Co1 Pd1 in P4/mmm, tetragonal was studied in r2SCAN with spin-orbit coupling, self-consistent, where its MAE per unit volume K in r2SCAN with self-consistent spin-orbit coupling equals 0.99 MJ/m³ and its MAE per magnetic atom (r2SCAN, self-consistent) equals 0.163 meV.